formula & symmetry & method & incompressibility [GPa] \\
\hline
Rh$_3$Ir$_2$Zn & P4/mmm, no. 123 & r²SCAN & 266 \\